At the DFT-r2SCAN level, Al₆Ge (Amm2, No. 38) shows a cohesive energy of 3.61 eV/atom and a states at Fermi level of 0.342 per eV per atom.
At the r²SCAN+rVV10 level, GaTa4Te8 (F-43m) shows a cohesive energy of 4.75 eV/atom and a formation energy with spin-orbit coupling of -0.410 eV/atom.
At the AFQMC level, ZnSnN₂ (R3̄m, No. 166) shows a cohesive energy of 3.495 eV/atom.
At the DFT-r2SCAN level, BaSr₂Mg (I4/mmm, No. 139) shows a cohesive energy of 1.86 eV/atom and a density of 2.84 g/cm³.
At the DFT-r2SCAN level, Sr₈Mg₂Zn (C2/m, No. 12) shows a cohesive energy of 1.76 eV/atom and a density of 2.80 g/cm³.
At the AFQMC level, SrMg2O3 (Immm) shows a cohesive energy of 5.135 eV/atom.
According to DFT-r2SCAN, 3C-SiC has a cohesive energy of 6.44 eV/atom and a density of 3.22 g/cm³. As measured, it has a cohesive energy of 6.34 eV per atom (β (cubic)) and a density of 3.2 g/cm³ (β, powder).
According to AFQMC, InSbS₂ (R3m, No. 160) has a cohesive energy of 3.158 eV/atom.
At the DFT-r2SCAN level, Ba3Sr3Ca2 (Immm) shows a cohesive energy of 1.93 eV/atom and a density of 2.76 g/cm³.
At the DFT-r2SCAN level, RbCuCl₂F (I4/mcm, No. 140) shows a cohesive energy of 3.31 eV/atom and a density of 3.66 g/cm³.
According to AFQMC, AuCN (R3m, No. 160) has a cohesive energy of 4.865 eV/atom.
At the r²SCAN+rVV10 level, Cs3Sc3NpS8 (R-3m) shows a cohesive energy of 4.95 eV/atom, a density of 4.13 g/cm³ and a formation energy with spin-orbit coupling of -1.999 eV/atom.
According to DFT-r2SCAN, Ba₃Ge₂ (P4/mbm, No. 127) has a cohesive energy of 3.36 eV/atom and a density of 5.00 g/cm³.
At the r²SCAN+rVV10 level, NaLi2NpBr8 (P-1) shows a cohesive energy of 3.24 eV/atom and a density of 4.23 g/cm³.
At the r²SCAN+rVV10 level, Cs₂Sc₂NpTe₆ (C2/m, No. 12) shows a cohesive energy of 4.11 eV/atom, a density of 5.24 g/cm³ and a formation energy with spin-orbit coupling of -1.380 eV/atom.
At the r²SCAN+rVV10 level, Ba2NpSe4 (Pbam) shows a cohesive energy of 4.97 eV/atom and a density of 5.99 g/cm³.
At the DFT-r2SCAN level, Ba₂Sr₂Ca₃ (P1̄, No. 2) shows a cohesive energy of 1.97 eV/atom and a density of 2.57 g/cm³.
According to DFT-r2SCAN, Mn₂N (Cmcm, No. 63) has a cohesive energy of 4.11 eV/atom and a density of 6.23 g/cm³. Experimentally, Mn2N (phase not stated) has a density of 6.572 g/cm³ (X-ray density).
According to r²SCAN+rVV10, PuI₄ (P1̄, No. 2) has a cohesive energy of 2.97 eV/atom, a density of 6.02 g/cm³ and a formation energy with spin-orbit coupling of -1.070 eV/atom.